Computed values

Task: estimate the r²SCAN result for titanium monoantimonide [P63/mmc, hexagonal].
Answer: CIELAB lightness 74, a* (CIELAB colour) 0.00, b* -2 and CIELAB chroma C* 2

Q: What does r²SCAN give for β-La2WO6 [P212121, orthorhombic] (remark: without LO-TO splitting)?
A: The highest optical phonon frequency at Γ is 872 1/cm.

Task: estimate the Stillinger-Weber (force field) result for ordered Cd0.5Hg0.5S [P-4m2, tetragonal] (at 8 GPa) (remark: without LO-TO splitting).
Answer: highest optical phonon frequency at Γ 412 1/cm

Q: What does r2SCAN+U give for manganese gallium oxide [Imma, orthorhombic]?
A: The shortest Ga–O bond length is 1.86 angstrom and the shortest Mn–O bond length is 2.12 angstrom.

Q: What does HSE give for P-4m2 Ga2AsP(100) [zincblende (110)] on P-4m2 AlGaAs2(100) [zincblende (110)] (remark: not checked against measurements)?
A: The VBM of the film relative to the substrate is 0.04 eV and the CBM of the film relative to the substrate is 0.04 eV.

Task: estimate the r2SCAN+U result for Na3Tl3CoF8 [R-3m, rhombohedral].
Answer: m(Co) 2.65 Bohr magnetons

Q: What does MS-B86bl give for Mg2VPN4 [Fmm2]?
A: The calculated band gap is 0.00 eV.

Q: What does r2SCAN+SOC give for Ti2Se3 [R-3c, rhombohedral]?
A: The magnetocrystalline anisotropy constant is 0.13 MJ/m³, the magnetic anisotropy ΔE is 0.041 meV per magnetic atom, the magnetocrystalline anisotropy field μ₀H_A is 1.4 T, the magnetic hardness parameter √(K/(μ₀M_s²)) is 1.78, the upper bound on (BH)_max is 10 kJ/m³ and the spin magnetisation is 0.22 T.